Calculated properties

| Compound | Symmetry | Functional | Real part of the relative permittivity at 633 nm | Imaginary relative permittivity (2nk) at 633 nm |
|---|---|---|---|---|
| ZrTiIr2 | No. 123 | DFT-r2SCAN | 13 | 29 |
| YSbTe | P4/nmm | r2SCAN+rVV10 | 3.9 | 6.4 |